First-principles data

When ZnCo3Fe8O16 [P-4m2] is calculated with r2SCAN+U, the unit cell volume is 301.8 Å³, the number of atoms in the cell is 28 and the volume per atom is 10.78 Å³.
When Al16Sn7VO32 [No. 8] is calculated with r2SCAN, the unit cell volume is 1549 Å³, the number of atoms in the cell is 112 and the volume per atom is 13.83 Å³.
When RbMnSb [P4/nmm] is calculated with SCAN, the volume of the unit cell is 188.8 Å³ and the number of atoms in the cell is 6.
We ran r2SCAN+U on LuCrO3 [No. 62] and found that its unit cell volume (Z = 4) is 212.8 Å³.
When HfSi3O8 [No. 156] is calculated with LDA, the conventional cell volume is 233.9 Å³ and the number of atoms in the cell is 12.
When defect chalcopyrite HgIn2Te4 [No. 82] is calculated with LAK, the conventional cell volume (14 atoms) is 541.7 Å³.
When La2CuInS5 [No. 62] is calculated with HSE06, the cell volume V is 774.0 Å³, the number of formula units Z is 4 and the volume per atom is 21.50 Å³.
We ran PET-MAD-S 1.6 (machine-learned potential) on zinc-blende AgBr and found that its conventional cell volume (8 atoms) is 244.0 Å³.